Q: What does DFT-LDA give for Hg2Mg2SeSTe2 [Pmm2]?
A: The volume of the unit cell is 459.6 Å³ and the number of formula units Z is 2.

Q: What does DFT (PBEsol) give for Zr2InS [R3m]?
A: The volume of the unit cell (hexagonal axes, Z = 3) is 242.7 Å³ and the volume per atom is 20.23 Å³.

Task: estimate the MACE-MPA-0 (machine-learned potential) result for Ca2Tl3Al [Cm].
Answer: volume of the unit cell 333.3 Å³ and number of atoms in the cell 12

Q: What does DFT-LDA give for ordered Sn0.5Ge0.25Si0.25Se2 [Cmm2]?
A: The volume of the unit cell (24 atoms) is 580.7 Å³.

Q: What does r2SCAN meta-GGA give for Ba6Sn3AlIn2 [Cm]?
A: The volume of the unit cell is 1105 Å³, the number of formula units Z is 2 and the volume per atom is 46.05 Å³.

Q: What does GAM give for SrPb4Se4S [Immm]?
A: The volume of the unit cell (Z = 2) is 635.0 Å³.

Q: What does r2SCAN+rVV10 give for Tl3AcPu2Se6 [C2/m]?
A: The volume of the unit cell is 748.6 Å³, the number of formula units Z is 2 and the volume per atom is 31.19 Å³.

Q: What does r2SCAN+rVV10 give for Cd6SSe4Te [P3m1]?
A: The volume of the unit cell (Z = 1) is 345.5 Å³.